Simulation summary

Zr3Te4S2 (#156) by r²SCAN → shear modulus G 15 GPa, Young modulus 37 GPa
YH2Cl (#166) by r2SCAN+rVV10 → calculated monolayer bandgap Eg 2.07 eV, calculated smallest direct gap of the isolated layer 2.20 eV
La (001)/Ta-terminated Ta2B (001) interface by r2SCAN+rVV10 → work of separation (WoS) 2.47 J/m², work of adhesion (capped at twice the metal surface energy) 1.68 J/m², contact angle (CA) 0 deg, interfacial distance 2.65 Å
LaAgO2 (#194) by HSE06+BSE (remark: doubtful) → binding energy E_bind of the lowest momentum-direct exciton 0.684 eV, BSE refractive index at 589 nm 2.273